We ran r2SCAN on YMgCu4 (space group F-43m) and found that its total spin moment per formula unit is 0.00 μB.
We ran r2SCAN on B2 LuHg and found that its total spin moment per formula unit is 0.00 μB.